Calculated properties

- tetragonal Ta4CoNi in I422, tetragonal: DFT-r2SCAN absorption of a small sphere in water (400 to 700 nm) 12 μm²/μm³, absorption of a small sphere in water (700 to 1350 nm) 3.6 μm²/μm³
- Mg6Au5 in Immm: DFT-r2SCAN unscreened plasma energy of free electrons 6.33 eV, least unscreened plasma energy over polarisations 5.90 eV, lowest plasmon 8.21 eV, plasmonic quality −ε1/ε2 at 633 nm 1.5, sunlight absorbed by an opaque piece 18 %, daylight through a 10 nm film 25 %
- CdZn4Se5 in I-4m2, F on Se's site, site 2c at 0 0.5 0.25, in the growth that favours it most: r²SCAN with HSE06 band edges formation energy with Fermi level in mid gap 1.00 eV
- orthorhombic Co3B in Cmcm, orthorhombic: DFT-r2SCAN states at the Fermi level per eV per atom of its element (Co 3d) 0.94, states at the Fermi level per eV per atom of its element (B 2p) 0.16